Simulation summary

Mg3Ni6Si2 in No. 229; r²SCAN; bulk modulus B_0 112 GPa
AlPO4 (aluminium orthophosphate) in No. 83; r²SCAN; bulk modulus B_0 169 GPa; vs measured: AlPO4 (berlinite, P3121): bulk modulus = 29.3 GPa (single crystal, 298 K, adiabatic)